Simulation summary

CsNiHfS₃ (space group P1̄, No. 2) / r2SCAN meta-GGA / absolute value of the spin moment μS at the Ni site (SOC included) 0.81 μ_B
VNi3Pt (space group Cm) / r2SCAN meta-GGA / absolute value of the spin moment μS at the V site (SOC included) 0.20 μ_B / absolute value of the spin moment μS at the Ni site (SOC included) 0.41 μ_B / total spin moment (SOC included) 1.00 μB per formula unit
K₃CaPu₂O₆ (space group C2/m, No. 12) / r2SCAN meta-GGA / absolute value of the spin moment μS at the Pu site (SOC included) 3.84 μ_B / total spin moment (SOC included) 8.70 μB per formula unit
RbRhUSe3 (space group Cmcm) / r2SCAN+rVV10 / absolute value of the spin moment μS at the Rh site (SOC included) 0.25 μ_B / absolute value of the spin moment μS at the U site (SOC included) 1.41 μ_B
Eu₃US₆ (space group R3̄, No. 148) / r2SCAN+rVV10 / absolute value of the spin moment μS at the Eu site (SOC included) 6.54 μ_B / absolute value of the spin moment μS at the U site (SOC included) 1.19 μ_B / total spin moment (SOC included) 20.86 μB per formula unit
Na₃SrEu₂BiSb₂ (space group Amm2, No. 38) / r2SCAN+rVV10 / absolute value of the spin moment μS at the Eu site (SOC included) 6.93 μ_B
Cm(OH)₂F (space group P2₁/m, No. 11) / r2SCAN meta-GGA / absolute local spin moment on curium including SOC 6.35 μ_B
Ce₅NiPb₃ (space group P6₃/mcm, No. 193) / r2SCAN meta-GGA / absolute value of the spin moment μS at the Ni site (SOC included) 0.18 μ_B / total spin moment (SOC included) 6.20 μB per formula unit
NaCa2PbCl8 (space group P2/m) / r2SCAN+rVV10 / absolute value of the spin moment μS at the Pb site (SOC included) 0.17 μ_B
alpha-PbNi(SeO₃)₂ / r2SCAN+U / absolute value of the spin moment μS at the Ni site (SOC included) 1.71 μ_B
MgTiAu₆ (space group C2/m, No. 12) / r2SCAN meta-GGA / absolute value of the spin moment μS at the Ti site (SOC included) 0.25 μ_B
BaCuPuS3 (space group Cmcm) / r2SCAN meta-GGA / absolute value of the spin moment μS at the Pu site (SOC included) 4.54 μ_B / total spin moment (SOC included) 4.86 μB per formula unit